{"formula": "Al2Co2RhIrTi2", "sg": "No. 115", "xc": "PBEsol+DMFT", "maximum long-time d-shell magnetic moment in the paramagnetic phase [Bohr magnetons]": 0.675, "largest instantaneous d-electron local moment [Bohr magnetons]": 1.550}
{"formula": "Ti2VPt", "sg": "P42/mmc", "xc": "r²SCAN + SOC", "magnetic anisotropy energy density [MJ/m³]": -1.39, "magnetocrystalline anisotropy energy [meV per magnetic atom]": -0.52}
{"formula": "monoclinic ZrO2", "case": "Nb–Sr complex (Nb_Zr–Sr_Zr)", "xc": "HSE", "net spin magnetic moment ms at defect charge -1 [Bohr magnetons]": 0, "net spin magnetic moment ms at defect charge -2 [Bohr magnetons]": 1, "net spin magnetic moment ms at defect charge -3 [Bohr magnetons]": 2}
{"formula": "In5PAs4", "sg": "No. 119", "xc": "PET-OMAD-S+D3(BJ) (machine-learned potential)", "frequency of the lowest Γ-point optical mode (negative values denote imaginary frequencies) [cm^-1]": 41.63}
{"formula": "F-43m CuI(110) on P-4m2 InGaAs2(100) [zincblende (110)], fit 3", "xc": "r²SCAN+rVV10 with HSE06 band edges", "remark": "this method missed its lab check", "valence band offset (film relative to the substrate) [eV]": 0.27, "conduction band offset (film relative to the substrate) [eV]": 2.26}
{"formula": "WSc2BiO8", "sg": "No. 65", "xc": "r²SCAN", "B0 [GPa]": 175}
{"formula": "Ca3B2S6", "sg": "No. 15", "xc": "r²SCAN", "second-order elastic constant C11 [GPa]": 64.2, "second-order elastic constant C12 [GPa]": 29.4, "second-order elastic constant C13 [GPa]": 35.7, "second-order elastic constant C22 [GPa]": 93.8, "second-order elastic constant C23 [GPa]": 28.1, "second-order elastic constant C33 [GPa]": 63.3}
{"formula": "Rb2Te", "sg": "No. 194", "xc": "diffusion Monte Carlo on cohesion (with LDA's fixed nodes, against r²SCAN)", "ΔE_coh (DMC − DFT) [eV/atom]": 0.08}
{"formula": "Li2Ca3MgSi2N6", "sg": "C2/m", "xc": "r²SCAN + SOC", "spin-orbit-induced spin splitting in the valence band [meV]": 0.00, "valence-band spin-splitting strength αv [eV Å]": 0.00, "conduction-electron spin splitting [meV]": 0.00, "conduction-band spin-splitting coefficient α [eV Å]": 0.00}
{"formula": "V8Nb3Sb", "sg": "No. 156", "xc": "r²SCAN", "density of states at the Fermi energy [per eV per atom]": 1.07}
{"formula": "Co3AgCu2", "sg": "P3m1", "xc": "mBEEF", "total magnetic moment per atom [μB per atom]": 0.89}
{"formula": "SnSiO3", "sg": "No. 13", "case": "(001) surface plane, half a plane of O termination above O, O and Sn2O, from the bulk band edges", "xc": "r²SCAN", "surface ionization potential [eV]": 5.84}